film of Sb on Si(111) by r2SCAN => interfacial energy 0.41 J/m²
wurtzite BeS (No. 186) by r2SCAN => calculated E$_g$ 4.09 eV; vs experiment: BeS (F-43m): band gap 5.5 eV
Al$_3$Hf$_2$Sc (No. 74) by r2SCAN => saturation magnetisation μ_0M_s 0.060 T, spin polarisation at the Fermi level 12 %
AlGd$_3$O$_6$ (No. 36) by r2SCAN+rVV10 => ρ 7.31 g cm⁻³, E$_{hull}$ (compound itself excluded from the hull) 20 meV/atom, cohesive energy 7.07 eV atom⁻¹
Rh$_2$MgSb (No. 225) by r2SCAN => reflectivity for light of wavelength 450 nm 41 %, reflectivity for light of wavelength 550 nm 43 %, reflectivity for light of wavelength 633 nm 40 %, reflectivity for light of wavelength 650 nm 41 %
Ga$_3$BiTe$_2$ (No. 139), (110) surface by RPBE => surface formation energy 0.09 J/m²
Al$_2$CaO$_4$ (No. 11), native aluminum interstitial by r2SCAN with HSE06 band edges => full width at half maximum of the emission band at room temperature for electron capture at charge +3 0.84 eV
ZnGeAs$_2$(101) covered by BaZnO$_2$(01-12) by r2SCAN+rVV10 => W$_{sep}$ 1.09 J/m², closest atomic contact across the interface 1.84 angstrom, interfacial dipole -2.14 eV
C$_{10}$H$_{14}$Cl$_2$N$_8$O$_3$ (No. 2) by r2SCAN+rVV10 => energy above the hull (EAH) 181 meV/atom, cohesive energy 4.64 eV atom⁻¹, ρ 1.63 g cm⁻³
MoZnTeO$_6$ (No. 18) by HSE06 => calculated E$_g$ 4.13 eV
tantalum aluminum zirconium oxide glass (Ta$_{0.39}$Al$_{0.37}$Zr$_{0.24}$O$_{2.01}$) by r2SCAN+rVV10 (remark: a learned potential made the glass) => mass density 5.936 g cm⁻³, modulus of elasticity 117.997 GPa, mean coordination of the cations 5.550, mean nearest-neighbour bond distance 1.973 angstrom, ΔE$_f$ -3.220 eV atom⁻¹
MgTi3 (P-6m2) by r2SCAN => E$_{form}$ 0.10 eV atom⁻¹
Rh$_2$TiSi (No. 139), (100) surface, 3.9 Å thick film by r2SCAN+SOC => electronic density of states near the Fermi level (within about 0.2 eV) 0.850 states/eV per atom
PuCoCsCl6 (C2) by r2SCAN+U => on-site magnetic moment m_Co -2.69 μB, on-site magnetic moment m_Pu 4.72 μB
ZnO (F-43m) by r2SCAN (remark: signs depend on the cell's orientation) => electronic contribution to the electro-optic coefficient r41 4.10 pm/V
Sb2(SO4)3 (R-3) by r2SCAN => ab-plane effective electron mass 2.9 mₑ, electron effective mass along [001] 2.7 mₑ
InSiP$_3$ (No. 62), p-type conduction by HSE06+SOC => S (600 K, doping 1e+18 cm⁻³) 365 uV/K, S (600 K, doping 1e+19 cm⁻³) 338 uV/K, S (600 K, doping 1e+20 cm⁻³) 152 uV/K
PbTi2O6 (C2/m) by r2SCAN => calculated direct band gap 1.58 eV, calculated E$_g$ (with SOC) 1.42 eV
GaCu$_2$La (No. 166) by AM05 => electronic density of states near the Fermi level (within about 0.2 eV) 0.689 states/eV per atom, mean Fermi velocity ⟨v$_F$⟩ 4.105 10⁵ m/s, ΔE relative to P63/mmc -4.94 meV/atom
HfO$_7$N$_2$ (No. 15) by r2SCAN+rVV10 => net spin moment 0.00 Bohr magnetons per atom
Y6IrSi2 (P-62m) by r2SCAN => average interband ε₂ between 800 and 2500 nm 33
ScGa (Cmcm) by r2SCAN => ρ 4.78 g cm⁻³, E$_{hull}$ (compound itself excluded from the hull) -35 meV/atom, cohesive energy 4.12 eV atom⁻¹, DOS at the Fermi level 0.65 per eV per atom
AgTeO$_5$N (No. 60), (100) surface, terminated by O over O and AgTeON, from the bulk band edges by HSE06 => CBM depth below vacuum 4.01 eV
NpRh2Ge2 (I4/mmm) by PBEsol+SOC => electronic density of states near the Fermi level (within about 0.2 eV) 1.476 states/eV per atom, largest atomic spin magnetic moment 3.281 μB, largest absolute orbital contribution to an atom's magnetic moment 3.290 μB
TiMn$_7$Ca$_3$Sr$_5$O$_{24}$ (No. 8) by HSE06 => max. abs. magnetic moment per Mn atom (within atomic spheres) 2.55 μB
SnIn$_5$ (No. 155), (10-10) surface, 4.9 Å thick film by HSE06 (remark: doubtful: it includes the strain energy of another functional's geometry) => surface formation energy 0.37 J/m²
antiperovskite AlLa$_3$N (No. 221) by r2SCAN+rVV10 => average Bader charge of La 1.23 e, average Bader charge of Al -1.84 e, average Bader charge of N -1.85 e
fluorite-type In$_2$Au, +1.6% strain applied along the [111] axis by r2SCAN+SOC (remark: doubtful) => total energy per atom referenced to zero strain 0.360 meV/atom
Rb2BaCr2O8 (R-3m) by r2SCAN => energy above the hull (EAH) 0.0 meV/atom, cohesive energy 4.92 eV atom⁻¹, ρ 4.16 g cm⁻³
Zn$_6$CuPt (No. 166) by r2SCAN => electron occupation of the 5d subshell per platinum atom 9.4, mean energy of the filled platinum 5d states measured from the Fermi level -3.78 eV, electron occupation of the 3d subshell per copper atom 9.8, mean energy of the filled copper 3d states measured from the Fermi level -3.58 eV, electron occupation of the 3d subshell per zinc atom 10, mean energy of the filled zinc 3d states measured from the Fermi level -8.05 eV
Ta4NiIr7 (C2/m), +1% biaxial strain in the (001) plane by PBEsol => softest optical mode frequency at q = 0 (negative if unstable) 64.74 1/cm
NiSrC$_2$ (No. 38) by r2SCAN => stiffness matrix element C$_{11}$ 152 GPa, stiffness matrix element C$_{12}$ 45.9 GPa, stiffness matrix element C$_{13}$ 52.7 GPa, stiffness matrix element C$_{22}$ 272 GPa, stiffness matrix element C$_{23}$ 78.4 GPa, stiffness matrix element C$_{33}$ 229 GPa